DFT results

Formula	Space group	Method	Remark	Result
ordered Ge0.25Si0.75	#160	Tersoff (force field)	-	unit cell volume (hexagonal axes) 247.7 Å³; number of atoms in the cell 12; volume per atom 20.64 Å³
HfVO4	#115	GGA-PBEsol	-	unit cell volume (6 atoms) 59.68 Å³
YTeO4F	C2/m	r2SCAN meta-GGA	-	unit cell volume (Z = 4) 450.5 Å³
Mg3Al	Fmmm	GGA-PBEsol	doubtful: it relaxed to a cell whose proportions differ from the given one's by over 8%	unit cell volume (Z = 4) 329.8 Å³; volume per atom 20.61 Å³
BaCrOsO6	P312	r2SCAN meta-GGA	-	unit cell volume (9 atoms) 130.3 Å³
ScSnF7	P21	r2SCAN meta-GGA	-	unit cell volume (18 atoms) 237.6 Å³
Zr3NbC4	#166	GGA-PBE	-	unit cell volume (hexagonal axes) 301.6 Å³; number of formula units Z 3; volume per atom 12.57 Å³
Ba4Nb2WO12	#160	r2SCANh	-	unit cell volume (hexagonal axes, Z = 3) 810.5 Å³
ScS2	#12	BEEF-vdW	-	unit cell volume (12 atoms) 240.1 Å³; volume per atom 20.01 Å³
In4HfGeSi2O14	#8	MACE-MPA-0+D3(BJ) (machine-learned potential)	-	unit cell volume (44 atoms) 579.9 Å³; volume per atom 13.18 Å³
Mg3MnO4	#221	rigid-ion Morse (force field)	-	unit cell volume (8 atoms) 79.05 Å³; volume per atom 9.882 Å³
SrAg10Al2	#69	r2SCAN meta-GGA	-	unit cell volume 977.6 Å³; number of atoms in the cell 52
copper sulphate	#216	GGA-PBE	-	unit cell volume 491.9 Å³; number of atoms in the cell 24
chalcopyrite magnesium germanium diphosphide	-	r2SCAN meta-GGA	-	unit cell volume (Z = 4) 352.8 Å³
iridium(IV) sulfide	#12	r2SCAN meta-GGA	-	unit cell volume (Z = 8) 450.7 Å³; volume per atom 18.78 Å³
Na3EuI6	#5	r2SCAN+rVV10	-	unit cell volume 758.2 Å³; number of formula units Z 2
Li2ZrSiO5	P4/nmm	rigid-ion Morse (force field)	-	unit cell volume 196.2 Å³; number of atoms in the cell 18; volume per atom 10.90 Å³
Sc2Ni3Zn	#194	r2SCAN meta-GGA	-	unit cell volume 168.6 Å³; number of atoms in the cell 12
ZnScPdNi	#216	DFT-LDA	-	unit cell volume 221.9 Å³; number of atoms in the cell 16
aluminium monosulfide	#12	r2SCAN+rVV10	-	unit cell volume 183.6 Å³; number of formula units Z 4
Ta2Te5	#139	DFT-LDA	-	unit cell volume (14 atoms) 660.6 Å³
YMn2SiP	I4mm	MACE-MPA-0 (machine-learned potential)	-	unit cell volume (Z = 2) 149.4 Å³; volume per atom 14.94 Å³
Ge3SiC2	#156	rVV10	-	unit cell volume 96.73 Å³; number of formula units Z 1; volume per atom 16.12 Å³
Zn2NCl	#33	MACE-MPA-0 (machine-learned potential)	-	unit cell volume 283.8 Å³; number of atoms in the cell 16
ZrWSn2S8	C2/m	r2SCAN meta-GGA	-	unit cell volume (24 atoms) 565.3 Å³
chromium(III) tantalate	#109	HSE06 hybrid DFT	-	unit cell volume 259.9 Å³; number of formula units Z 4; volume per atom 10.83 Å³
CuSnO2	I4mm	CHGNet 0.3.0 (machine-learned potential)	doubtful: it relaxed to a cell whose proportions differ from the given one's by over 8%	unit cell volume 141.8 Å³; number of atoms in the cell 8
Ruddlesden-Popper distrontium titanate	-	r2SCAN+U	-	unit cell volume (14 atoms) 190.7 Å³
strontium disilicide	#191	r2SCAN meta-GGA	-	unit cell volume 68.28 Å³; number of atoms in the cell 3
TaWO4	#65	DFT-LDA	-	unit cell volume 132.5 Å³; number of formula units Z 2
KIrS2	P-3m1	TM	-	unit cell volume 80.25 Å³; number of atoms in the cell 4
Ta4CoCuAl4	Amm2	HSE06 hybrid DFT	-	unit cell volume 308.7 Å³; number of formula units Z 2; volume per atom 15.44 Å³